DFT results

[PET-MAD, by classical dynamics] Rb2BaHgF6 (P21), element: F, temperature: 800, vacancies: 0: log10 of the F tracer diffusivity (or its upper bound) at 800 K in the defect-free crystal from universal MLIP molecular dynamics = -5.25 cm²/s, log10 of the F-ion conductivity (or its upper bound) at 800 K in the defect-free crystal from MD with a universal machine-learning potential = -0.23 S/cm, Arrhenius activation energy of F diffusivity in the defect-free lattice from MD with a universal interatomic potential = 0.46 eV